Simulation summary

Calculations on WRu2Co (#166) with PET-OMat-S (machine-learned potential) yield a volume of the conventional unit cell (hexagonal axes) of 166.6 Å³ and a number of formula units Z of 3.
Calculations on In4Te2SeS (#42) with DFT (PBEsol) yield a unit cell volume of 904.5 Å³, a number of formula units Z of 4 and a volume per atom of 28.26 Å³.
Calculations on MgZnS2 (#160) with r2SCAN meta-GGA yield a unit cell volume (hexagonal axes) of 253.2 Å³, a number of formula units Z of 3 and a volume per atom of 21.10 Å³.
With DFT (PBEsol), we obtain for In2Sc3N5 (#166) a cell volume V (hexagonal axes) of 352.2 Å³ and a number of formula units Z of 3.
Calculations on CuS (#131) with DFT (PBEsol) yield a volume of the conventional unit cell of 69.48 Å³, a number of formula units Z of 2 and a volume per atom of 17.37 Å³.
With r2SCAN meta-GGA, we obtain for SrSn(AsO4)2 (#12) a unit cell volume of 343.0 Å³, a number of formula units Z of 2 and a volume per atom of 14.29 Å³.
Calculations on pyrochlore Ho2Sn2O7 with r²SCAN+rVV10 yield a unit cell volume (88 atoms) of 1101 Å³.
Calculations on Cd2SnSe3 (#164) with MACE-MPA-0 (machine-learned potential) yield a unit cell volume of 150.1 Å³ and a number of atoms in the cell of 6.
With MACE-MPA-0 (machine-learned potential), we obtain for La2FeAlO6 (#12) a unit cell volume of 237.3 Å³ and a number of formula units Z of 2.
Calculations on Sr4CdHgP2As2 (#6) with HSE06 hybrid DFT yield a volume of the conventional unit cell of 300.4 Å³, a number of formula units Z of 1 and a volume per atom of 30.04 Å³.
Calculations on InGaTe3 (#160) with BEEF-vdW yield a volume of the conventional unit cell (hexagonal axes) of 459.1 Å³ and a number of atoms in the cell of 15.
Calculations on In2AlGaO4 (#5) with r2SCAN meta-GGA yield a cell volume (16 atoms) of 263.6 Å³.